r²SCAN+D3(BJ) predicts that a neutral Cu interstitial in ScBi3Sb2Te9 (P3m1) (45-atom cell, from the pure elements) has an E$_f$ of 0.82 eV.